First-principles data

formula, space group, functional, result
Ta4Ru2N, "Fd-3m, no. 227", r2SCAN, interband contribution to ε_2 at 0.5 eV 109; interband contribution to ε_2 at 0.75 eV 82; interband contribution to ε_2 at 1 eV 57; interband contribution to ε_2 at 1.25 eV 42; interband contribution to ε_2 at 1.5 eV 32; interband contribution to ε_2 at 2 eV 24
Hf2TiP2, P4/mbm, r2SCAN, interband contribution to ε_2 at 3 eV 15; interband contribution to ε_2 at 5 eV 11
Au5Al, C2/m, r2SCAN, interband contribution to ε_2 at 3 eV 8.0; interband contribution to ε_2 at 5 eV 4.8
LaAuZnGa2, I-4m2, r2SCAN, interband contribution to ε_2 at 0.5 eV 39; interband contribution to ε_2 at 0.75 eV 27; interband contribution to ε_2 at 1 eV 22; interband contribution to ε_2 at 1.25 eV 20; interband contribution to ε_2 at 1.5 eV 15; interband contribution to ε_2 at 2 eV 18
Hf3Zr4, P63/m, r2SCAN, interband contribution to ε_2 at 3 eV 18; interband contribution to ε_2 at 5 eV 7.4
Sr3Pd2Au3, "Cmcm, no. 63", r2SCAN, interband contribution to ε_2 at 3 eV 7.6; interband contribution to ε_2 at 5 eV 4.6
Y3Pd2Cu, "P21/m, no. 11", r2SCAN, interband contribution to ε_2 at 3 eV 8.5; interband contribution to ε_2 at 5 eV 6.5
ZrRh2Ag, "P4/mmm, no. 123", r2SCAN, interband contribution to ε_2 at 3 eV 25; interband contribution to ε_2 at 5 eV 6.8
PdPtAuZn, "F-43m, no. 216", r2SCAN, interband contribution to ε_2 at 0.5 eV 28; interband contribution to ε_2 at 0.75 eV 29; interband contribution to ε_2 at 1 eV 32; interband contribution to ε_2 at 1.25 eV 29; interband contribution to ε_2 at 1.5 eV 22; interband contribution to ε_2 at 2 eV 17
Ba2MgSn7, "P-4m2, no. 115", r2SCAN, interband contribution to ε_2 at 3 eV 15; interband contribution to ε_2 at 5 eV 4.9
D023 Pd3Tl, -, r2SCAN, interband contribution to ε_2 at 3 eV 10; interband contribution to ε_2 at 5 eV 6.1
L12 TaRh3, "Pm-3m, no. 221", r2SCAN, interband contribution to ε_2 at 3 eV 41; interband contribution to ε_2 at 5 eV 11
Zr3NbTe8, R-3m, r²SCAN+rVV10, interband contribution to ε_2 at 0.5 eV 19; interband contribution to ε_2 at 0.75 eV 11; interband contribution to ε_2 at 1 eV 17; interband contribution to ε_2 at 1.25 eV 14; interband contribution to ε_2 at 1.5 eV 11; interband contribution to ε_2 at 2 eV 4.7
CaPd4As2, "Cmmm, no. 65", r2SCAN, interband contribution to ε_2 at 3 eV 11; interband contribution to ε_2 at 5 eV 4.8
SrAg6Au6, "Immm, no. 71", r2SCAN, interband contribution to ε_2 at 3 eV 5.1; interband contribution to ε_2 at 5 eV 4.7
Sc4TiRh5, "P4/mmm, no. 123", r2SCAN, interband contribution to ε_2 at 0.5 eV 87; interband contribution to ε_2 at 0.75 eV 53; interband contribution to ε_2 at 1 eV 32; interband contribution to ε_2 at 1.25 eV 25; interband contribution to ε_2 at 1.5 eV 18; interband contribution to ε_2 at 2 eV 11